formula & space group & functional & remark & result \\
\hline
C$_{18}$H$_8$N$_4$Se$_2$ & C2/m & r²SCAN+D3(BJ)-ATM & - & volume of the conventional unit cell (64 atoms) 681.0 Å³; volume per atom 10.64 Å³ \\
MgLiSn & F$\bar{4}$3m & DFT-PBEsol & - & volume of the conventional unit cell (Z = 4) 255.2 Å³ \\
La$_2$ScInO$_6$ & P4/mmm & DFT-r2SCAN & - & volume of the conventional unit cell (10 atoms) 137.7 Å³ \\
Sr$_4$In$_3$Al & Pmm2 & DFT-r2SCAN & - & volume of the conventional unit cell 278.0 Å³; number of formula units Z 1 \\
Heusler LiAg$_2$Sn & Fm$\bar{3}$m & SevenNet-l3i5 (machine-learned potential) & - & volume of the conventional unit cell (Z = 4) 300.3 Å³ \\
TiPdGe & P$\bar{6}$2m & DFT-r2SCAN & - & volume of the conventional unit cell 140.0 Å³; number of atoms in the cell 9; volume per atom 15.55 Å³ \\
Sr$_7$CoRh$_2$ & Cmc2$_1$ & DFT-r2SCAN & - & volume of the conventional unit cell 1414 Å³; number of formula units Z 4; volume per atom 35.35 Å³ \\
Ru2GeSi & Pmn21 & DFT (LDA) & - & volume of the conventional unit cell 109.8 Å³; number of atoms in the cell 8; volume per atom 13.73 Å³ \\
Ga3AsSb2 & I-4m2 & DFT (LDA) & - & volume of the conventional unit cell (12 atoms) 310.8 Å³ \\
magnesium indium telluride & R$\bar{3}$m & HSE06+D3 & - & volume of the conventional unit cell (hexagonal axes, Z = 3) 678.1 Å³; volume per atom 32.29 Å³ \\
bcc lithium & - & SevenNet-0 (machine-learned potential) & - & volume of the conventional unit cell 40.29 Å³; number of atoms in the cell 2; volume per atom 20.14 Å³ \\
Ti$_3$N & R$\bar{3}$ & DFT-r2SCAN & - & volume of the conventional unit cell (hexagonal axes, Z = 6) 330.5 Å³ \\
Co$_5$Pd$_3$ & P$\bar{6}$m2 & EAM (force field) & - & volume of the conventional unit cell (8 atoms) 101.6 Å³ \\
calcium tungstate & C2/m & DFT-r2SCAN & - & volume of the conventional unit cell (48 atoms) 806.9 Å³ \\
cubic gallium arsenide & - & PET-OMat-S (machine-learned potential) & - & volume of the conventional unit cell 190.6 Å³; number of atoms in the cell 8 \\
RbLiIrF6 & P312 & SevenNet-0 (machine-learned potential) & - & volume of the conventional unit cell (9 atoms) 154.3 Å³ \\
In4PAsSb2 & I-42m & DFT-r2SCAN & - & volume of the conventional unit cell (32 atoms) 990.6 Å³ \\
lanthanum dititanate & C2/m & PET-OMAD-S (machine-learned potential) & doubtful: it relaxed to a cell whose proportions differ from the given one's by over 8% & volume of the conventional unit cell (Z = 2) 369.5 Å³; volume per atom 16.80 Å³ \\
Ca$_2$UCdO$_6$ & Fm$\bar{3}$m & DFT-HSE06 & - & volume of the conventional unit cell 602.3 Å³; number of atoms in the cell 40; volume per atom 15.06 Å³ \\
fcc palladium & - & DFT-PBE & - & volume of the conventional unit cell (4 atoms) 61.25 Å³ \\
BaPd$_2$Si & Pmmn & optPBE-vdW & - & volume of the conventional unit cell (8 atoms) 186.3 Å³ \\
YRu2 & Fd-3m & DFT-r2SCAN & - & volume of the conventional unit cell (Z = 8) 423.8 Å³ \\
Y$_4$As$_3$P & Pm$\bar{3}$m & DFT-PBEsol & - & volume of the conventional unit cell 186.6 Å³; number of atoms in the cell 8 \\
Cs$_4$Rb$_3$Fe$_2$F$_{11}$ & I4/mmm & r²SCAN+U & - & volume of the conventional unit cell (Z = 2) 822.4 Å³ \\
Mg$_2$CoGa$_3$ & Cmcm & DFT-r2SCAN & - & volume of the conventional unit cell (Z = 4) 375.4 Å³ \\
CdPd$_2$Cu & Fm$\bar{3}$m & r²SCAN+rVV10 & - & volume of the conventional unit cell 238.0 Å³; number of atoms in the cell 16 \\
Ge$_2$SnSe$_2$Te & Imm2 & PET-OMAD-S (machine-learned potential) & - & volume of the conventional unit cell (Z = 2) 298.2 Å³ \\
PbGe3Te4 & Cm & DFT-HSE06 & - & volume of the conventional unit cell (16 atoms) 473.0 Å³ \\
Ni$_4$Cu$_3$Si & I4/mmm & DFT-r2SCAN & - & volume of the conventional unit cell 172.6 Å³; number of atoms in the cell 16 \\
lead manganite & Fd$\bar{3}$m & DFT-r2SCAN & - & volume of the conventional unit cell 982.4 Å³; number of atoms in the cell 80 \\
Nd$_3$Ni$_6$Ga$_2$ & Im$\bar{3}$m & DFT-r2SCAN & - & volume of the conventional unit cell (Z = 4) 727.8 Å³ \\
Ag$_3$Mg$_5$ & Amm2 & DFT-PBEsol & - & volume of the conventional unit cell 302.2 Å³; number of formula units Z 2 \\